- ZrNbB4 (Immm): DFT-r2SCAN energy above the convex hull 6 meV/atom, cohesive energy per atom 7.06 eV per atom, DOS at the Fermi level 0.24 per eV per atom, Sommerfeld constant without mass enhancement 3.42 mJ/(mol K²), density ρ 6.47 g/cm^3
- SnAl3Pt2Ca2 (Cm, #8): DFT-r2SCAN energy above the convex hull 60 meV/atom, cohesive energy per atom 4.60 eV per atom, DOS at the Fermi level 0.36 per eV per atom, Sommerfeld constant without mass enhancement 6.72 mJ/(mol K²), density ρ 6.80 g/cm^3, SOC-corrected formation energy -0.900 eV per atom
- ZnIr9Fe2 (P4/mmm, #123): DFT-r2SCAN energy above the convex hull 79 meV/atom, cohesive energy per atom 6.29 eV per atom, DOS at the Fermi level 0.81 per eV per atom, Sommerfeld constant without mass enhancement 22.9 mJ/(mol K²), density ρ 19.01 g/cm^3, SOC-corrected formation energy -0.054 eV per atom
- Ga2NiDy (Cmcm, #63): DFT-r2SCAN energy above the convex hull 0.0 meV/atom, DOS at the Fermi level 0.36 per eV per atom, Sommerfeld constant without mass enhancement 3.44 mJ/(mol K²), density ρ 8.83 g/cm^3